PdS2Br6 (P-1) by SCAN+rVV10 -> unit-cell volume (Z = 1) 253.7 Å³
RbAlS2 (No. 15) by r²SCAN+rVV10 -> unit-cell volume (Z = 4) 440.8 Å³
CaCl2 (No. 225) by r²SCAN -> unit-cell volume 301.0 Å³, number of atoms in the cell 12
TmCuAs2 (No. 129) by PBE (remark: not the ground state) -> unit-cell volume 150.6 Å³, number of atoms in the cell 8
Hf3Zr3PtSb2 (No. 189) by PET-OMat-S (machine-learned potential) -> unit-cell volume (9 atoms) 195.8 Å³
Cd3Zn3S5Te (No. 156) by Stillinger-Weber (force field) -> unit-cell volume (Z = 1) 281.3 Å³, volume per atom 23.44 Å³
HfTiO4 (No. 65) by r²SCAN -> unit-cell volume (12 atoms) 137.6 Å³
Cu2Al3 (No. 164) by PBE -> unit-cell volume 74.64 Å³, number of atoms in the cell 5
Li4CaN2 (No. 166) by r²SCAN -> unit-cell volume (hexagonal axes) 255.8 Å³, number of atoms in the cell 21
HfNiPb (No. 216) by LAK -> unit-cell volume (Z = 4) 245.3 Å³, volume per atom 20.44 Å³
NaLaCd2Te2S2 (R-3m) by r²SCAN+rVV10 -> unit-cell volume (hexagonal axes, Z = 3) 726.0 Å³
Zr3Ni4As4 (No. 6) by r²SCAN -> unit-cell volume (11 atoms) 177.2 Å³
ZrTi2C (No. 12) by r²SCAN -> unit-cell volume 2362 Å³, number of atoms in the cell 152
La4ThN4 (R-3m) by r²SCAN -> unit-cell volume (hexagonal axes, 27 atoms) 563.2 Å³
Cu2CdSiSe2Te2 (No. 42) by BLYP -> unit-cell volume (32 atoms) 910.3 Å³, volume per atom 28.45 Å³
CoRu (R-3m) by SevenNet-l3i5 (machine-learned potential) -> unit-cell volume (hexagonal axes) 74.98 Å³, number of atoms in the cell 6, volume per atom 12.50 Å³
SrCaSe2 (No. 129) by r²SCAN+rVV10 -> unit-cell volume 225.4 Å³, number of formula units Z 2, volume per atom 28.18 Å³
Lu2Sn2O7 (C2/m) by SCAN+rVV10 -> unit-cell volume (Z = 2) 337.5 Å³
NiZrF6 (No. 225) by PET-OMat-S (machine-learned potential) -> unit-cell volume 527.3 Å³, number of formula units Z 4, volume per atom 16.48 Å³
VWS4 (No. 164) by PBE+D3(BJ) -> unit-cell volume 203.1 Å³, number of formula units Z 2
Cs2Ge2SiO7 (P1) by r²SCAN+rVV10 -> unit-cell volume (12 atoms) 218.0 Å³, volume per atom 18.17 Å³
PdCuGe4 (No. 166) by r²SCAN+rVV10 -> unit-cell volume (hexagonal axes) 310.7 Å³, number of formula units Z 3
HfSbTe (No. 71) by r²SCAN -> unit-cell volume (Z = 4) 305.2 Å³, volume per atom 25.43 Å³
CaNi2V2O8 (R-3) by PBE+U -> unit-cell volume (hexagonal axes, Z = 3) 463.7 Å³, volume per atom 11.89 Å³
Ba3NiRu2Ir3As6 (F222) by MACE-MPA-0 (machine-learned potential) -> unit-cell volume 1311 Å³, number of atoms in the cell 60
MnF2 (No. 205) by r²SCAN+U+rVV10 -> unit-cell volume 142.4 Å³, number of formula units Z 4
Mo2AsS2 (No. 11) by PBEsol -> unit-cell volume 165.7 Å³, number of formula units Z 2
Mg2C3 (No. 58) by HSE06 -> unit-cell volume (Z = 2) 125.3 Å³, volume per atom 12.53 Å³
Mn7SiO12 (I41/acd) by optB86b-vdW -> unit-cell volume (Z = 8) 1666 Å³
Cu5FBr4 (No. 139) by GFN1-xTB (tight binding) -> unit-cell volume 391.7 Å³, number of formula units Z 2, volume per atom 19.58 Å³
double perovskite La2MnTiO6 by r²SCAN+U -> unit-cell volume (Z = 2) 255.8 Å³
BaMnO3 (No. 164) by r²SCAN (remark: not the ground state) -> unit-cell volume 313.1 Å³, number of atoms in the cell 25, volume per atom 12.52 Å³